At the PET-MAD-S 1.6+D3(BJ) (machine-learned potential) level, rhombohedral AuCs4RbP2 (space group R-3m) shows a cell volume V (hexagonal axes, Z = 3) of 867.3 Å³.

According to PBEsol, cubic TiK2F6 (space group Fm-3m) has a cell volume V of 566.4 Å³ and a number of atoms in the cell of 36.

At the HSE06 level, Li2Al (space group Cmmm) shows a cell volume V (Z = 4) of 195.2 Å³.

At the PBE level, NiSi2 (space group Fm-3m) shows a cell volume V (12 atoms) of 161.4 Å³.

At the rVV10 level, monoclinic SnWTe4 (space group Cm) shows a cell volume V (12 atoms) of 365.8 Å³ and a volume per atom of 30.49 Å³.

At the r2SCAN level, antifluorite Li2Te (space group Fm-3m) shows a cell volume V (12 atoms) of 274.6 Å³.

According to LAK, triclinic ZnMg3Ge2Si2O12 (space group P1) has a cell volume V of 216.3 Å³ and a number of atoms in the cell of 20.

At the r2SCAN level, orthorhombic RhMnSi (space group Pnma) shows a cell volume V of 166.8 Å³, a number of formula units Z of 4 and a volume per atom of 13.90 Å³.

According to PET-MAD-S 1.6 (machine-learned potential), Zr2TiC3 (space group P-3m1) has a cell volume V of 73.11 Å³ and a number of formula units Z of 1.

According to GFN1-xTB (tight binding), orthorhombic Ga2InP3 (space group Imm2) has a cell volume V (Z = 2) of 280.7 Å³.

At the PBEsol level, MgAl2O4 (space group I4/mmm) shows a cell volume V (Z = 2) of 138.4 Å³.

At the LDA level, monoclinic SiSn (space group Pm) shows a cell volume V (8 atoms) of 205.9 Å³ and a volume per atom of 25.74 Å³.

At the r2SCAN level, tetragonal BaSe3 (space group P-421m) shows a cell volume V (Z = 2) of 232.0 Å³.

At the HISS level, hexagonal AuTa4SiC2 (space group P-6m2) shows a cell volume V of 112.7 Å³ and a number of atoms in the cell of 8.

According to r²SCAN+rVV10, Ca2In4Bi3 (space group C2/m) has a cell volume V (18 atoms) of 509.8 Å³ and a volume per atom of 28.32 Å³.

At the SevenNet-l3i5 (machine-learned potential) level, monoclinic Al2Sc5N7 (space group C2/m) shows a cell volume V of 301.7 Å³, a number of formula units Z of 2 and a volume per atom of 10.78 Å³.

According to PET-MAD-S 1.6+D3(BJ) (machine-learned potential), Bi3AsSe3Te3 (space group R3m) has a cell volume V (hexagonal axes, Z = 3) of 901.1 Å³.

At the r2SCAN level, hexagonal MoB2 (space group P63/mmc) shows a cell volume V (Z = 4) of 109.4 Å³.

According to r²SCAN+rVV10, rhombohedral Bi4SnLa8Te3 (space group R-3m) has a cell volume V (hexagonal axes, Z = 3) of 1696 Å³ and a volume per atom of 35.34 Å³.

At the r²SCAN+D4 level, triclinic I6BrCl (space group P-1) shows a cell volume V of 656.3 Å³ and a number of atoms in the cell of 16.

According to r2SCAN, tetragonal NiMn3N (space group P-4m2) has a cell volume V of 58.43 Å³, a number of atoms in the cell of 5 and a volume per atom of 11.69 Å³.

According to vdW-DF2, monoclinic Pb2Nb2O15Se4 (space group C2/c) has a cell volume V of 1556 Å³ and a number of atoms in the cell of 92.

According to MACE-MPA-0+D3(BJ) (machine-learned potential), cubic ZrCaO3 has a cell volume V of 70.94 Å³ and a number of atoms in the cell of 5.

According to r2SCAN, orthorhombic InGdO3 (space group Pnma) has a cell volume V (20 atoms) of 264.0 Å³.

At the PBEsol level, WTeO6 (space group P4cc) shows a cell volume V (16 atoms) of 211.2 Å³ and a volume per atom of 13.20 Å³.

According to PET-OMAD-S (machine-learned potential), NbGa3 (space group I4/mmm) has a cell volume V of 123.6 Å³ and a number of atoms in the cell of 8.

At the r2SCAN level, orthorhombic K2CsBr3 (space group Immm) shows a cell volume V (Z = 2) of 487.0 Å³.

At the optB88-vdW level, trigonal Sn2ZrS3Se3 (space group P3m1) shows a cell volume V (9 atoms) of 226.8 Å³.

At the r2SCAN level, Mn6CN (space group R-3) shows a cell volume V (hexagonal axes, Z = 3) of 285.4 Å³.

According to r²SCAN+D3(BJ), ZrTaSnS6 (space group P3m1) has a cell volume V (Z = 1) of 194.5 Å³.

According to r²SCAN+rVV10, cubic Rh3Th (space group Pm-3m) has a cell volume V (Z = 1) of 68.24 Å³.

At the r2SCAN level, tetragonal Ca2K2PAs (space group P4mm) shows a cell volume V of 194.4 Å³ and a number of formula units Z of 1.